First-principles data

At the PBEsol level, tetragonal ordered Sc$_{2}$Te$_{0.75}$S$_{0.25}$ (space group I4mm, #107) shows a unit-cell volume of 566.7 Å³, a number of atoms in the cell of 24 and a volume per atom of 23.61 Å³.
At the PBEsol level, orthorhombic Ti1 Zr1 (space group Pmma, #51) shows a unit-cell volume of 78.36 Å³ and a number of formula units Z of 2.
At the r²SCAN level, Hf2Co2SnBi (space group P-4m2) shows a unit-cell volume of 114.8 Å³, a number of formula units Z of 1 and a volume per atom of 19.13 Å³.
At the PBE level, trigonal F3 H2 Li1 (space group P3$_{1}$21, #152) shows a unit-cell volume of 202.9 Å³ and a number of formula units Z of 3.
At the PBEsol level, rhombohedral Ba1 Bi2 Hf1 O6 (space group R32, #155) shows a unit-cell volume (hexagonal axes) of 495.8 Å³ and a number of atoms in the cell of 30.
According to PBEsol, orthorhombic Ba2 S5 Y2 (space group Ima2, #46) has a unit-cell volume of 1059 Å³, a number of formula units Z of 4 and a volume per atom of 29.41 Å³.
According to r²SCAN, tetragonal Pd1 Se1 Sr2 (space group I4$_{1}$/amd, #141) has a unit-cell volume of 487.2 Å³, a number of atoms in the cell of 16 and a volume per atom of 30.45 Å³.
At the PET-MAD-S 1.6 (machine-learned potential) level, orthorhombic Ag5 Mg3 Y2 (space group Amm2, #38) shows a unit-cell volume (Z = 2) of 441.8 Å³.
According to r²SCAN, tetragonal Ga2 La1 Pd2 (space group P4/nmm, #129) has a unit-cell volume of 196.3 Å³ and a number of atoms in the cell of 10.
According to PBE+U, tetragonal Cs2 F6 K1 Mn1 (space group I4/mmm, #139) has a unit-cell volume of 391.4 Å³ and a number of atoms in the cell of 20.
At the r²SCAN level, tetragonal Co2 Pd1 Ti2 (space group P4/mbm, #127) shows a unit-cell volume (10 atoms) of 132.7 Å³ and a volume per atom of 13.27 Å³.
At the PBE+D3 level, Al3PAs2 (space group Imm2) shows a unit-cell volume (12 atoms) of 269.5 Å³.